Computed values

NbRuK2O6 (space group No. 225) by r2SCAN meta-GGA → μ_0M_s 0.00 T, energy gain of the FM state over the most stable alternative spin configuration -163.5 meV per magnetic atom
NpOsPt (space group Cm) by DFT (PBE) → μ_0M_s 0.75 T, absolute value of the spin polarization at EF 69 %, energy gain of the FM state over the most stable alternative spin configuration 23 meV per magnetic atom
NiO (space group No. 166) by r²SCAN+U → μ_0M_s 0.00 T, energy gain of the FM state over the most stable alternative spin configuration -105 meV per magnetic atom
Fe4O5 (space group Cmcm) by r²SCAN+U → μ_0M_s 0.26 T
VFe3O6 (space group No. 12) by r²SCAN+U → μ_0M_s 0.00 T, energy gain of the FM state over the most stable alternative spin configuration -206.6 meV per magnetic atom
Pd2LaO4 (space group No. 88) by DFT (PBE) → μ_0M_s 0.05 T, absolute value of the spin polarization at EF 15 %, energy gain of the FM state over the most stable alternative spin configuration 2 meV per magnetic atom
Ba5Mo2Tc2O15 (space group P63/mmc) by r²SCAN+U → μ_0M_s 0.00 T, energy gain of the FM state over the most stable alternative spin configuration -79 meV per magnetic atom
Fe2SiO4 (space group No. 62) by r²SCAN+U → μ_0M_s 0.00 T, energy gain of the FM state over the most stable alternative spin configuration -15 meV per magnetic atom